r2SCAN run on NiAu4Zn2 (space group I4/mmm, no. 139) finished: average Bader volume per Ni atom = 11.4 Å3, average Bader volume per Au atom = 20.0 Å3, average Bader volume per Zn atom = 11.7 Å3
r2SCAN run on triclinic BiTaO4 finished: average Bader volume per Bi atom = 18.1 Å3, average Bader volume per Ta atom = 9.1 Å3, average Bader volume per O atom = 13.6 Å3
r2SCAN run on Zr2Co2Ge (space group C2/c, no. 15) finished: average Bader volume per Zr atom = 14.4 Å3, average Bader volume per Co atom = 15.7 Å3, average Bader volume per Ge atom = 18.6 Å3
r2SCAN run on NiAgZn2 (space group R-3m) finished: average Bader volume per Ni atom = 12.7 Å3, average Bader volume per Ag atom = 16.6 Å3, average Bader volume per Zn atom = 13.0 Å3